First-principles data

r2SCAN predicts that B2TeO6 in P21/c has a nearest neighbours (B–O) of 1.36 Å and a nearest neighbours (Te–O) of 1.90 Å.
r2SCAN gives CuPd5 in Cmmm, #65 a nearest neighbours (Pd–Cu) of 2.70 Å and a nearest neighbours (Pd–Pd) of 2.70 Å.
r2SCAN predicts that CaYSi2 in Cmcm has a nearest neighbours (Si–Si) of 2.40 Å, a nearest neighbours (Y–Si) of 2.98 Å and a nearest neighbours (Ca–Si) of 3.09 Å.
r2SCAN+rVV10 predicts that ZrAgRbBr6 in P-31c, #163 has a nearest neighbours (Zr–Br) of 2.64 Å, a nearest neighbours (Ag–Br) of 2.86 Å and a nearest neighbours (Rb–Br) of 3.35 Å.
r2SCAN predicts that Fe6MgGe4 in R-3m, #166 has a nearest neighbours (Fe–Fe) of 2.48 Å, a nearest neighbours (Fe–Ge) of 2.50 Å and a nearest neighbours (Mg–Ge) of 2.60 Å.
r2SCAN gives In3Zr5Mg in P6_3/mcm, #193 a nearest neighbours (Zr–In) of 2.91 Å, a nearest neighbours (Mg–Mg) of 3.01 Å and a nearest neighbours (Zr–Zr) of 3.01 Å.
r2SCAN+rVV10 predicts that C20H20N2O8 in P-1, #2 has a nearest neighbours (H–O) of 1.05 Å, a nearest neighbours (C–H) of 1.08 Å, a nearest neighbours (H–N) of 1.08 Å, a nearest neighbours (C–O) of 1.23 Å and a nearest neighbours (C–C) of 1.34 Å.
r2SCAN+rVV10 predicts that Cs2BaSrBr6 in P21/c has a nearest neighbours (Sr–Br) of 3.01 Å, a nearest neighbours (Ba–Br) of 3.16 Å and a nearest neighbours (Cs–Br) of 3.60 Å.